We ran DFT-HSE06 on HfZnP2 [P3m1] and found that its total magnetic moment is 0.00 μB/formula unit. We ran r²SCAN+U on Li4WO5 [I4] and found that its magnetic moment per formula unit is 0.00 μB. When CsCl-type YRh is calculated with DFT (LDA), the magnetic moment is 0.00 μB per formula unit. When Ta2Al3C4 [P63/mmc] is calculated with DFT-PBE, the total magnetic moment is 0.00 μB/formula unit. When C54 titanium digermanide is calculated with r²SCAN+rVV10, the total magnetic moment is 0.00 μB per formula unit. When zinc-blende gallium(III) antimonide [F-43m] is calculated with r²SCAN+rVV10, the net moment is 0.00 μB/formula unit. When Cs6V2Cl7F5 [P4/mmm] is calculated with r²SCAN+U (remark: the magnetic order is undecided), the magnetic moment is 0.00 μB per formula unit. When KMgBr3 [R3m] is calculated with DFT-r2SCAN, the total magnetic moment per formula unit is 0.00 μ_B. We ran DFT (LDA) on FeI2 [P-3m1] (remark: other calculations of this phase find no net moment) and found that its M_tot is 3.99 μB per formula unit. When Hf4CoSe8 [C2/m] is calculated with DFT-r2SCAN (remark: another spin order may be lower), the magnetic moment per formula unit is 1.90 μB. When Pt2CuCd [P4/mmm] is calculated with DFT-r2SCAN, the magnetic moment is 0.00 μB per formula unit. When L10 NiPt [P4/mmm] is calculated with HSEsol, the magnetic moment is 1.48 μB/formula unit.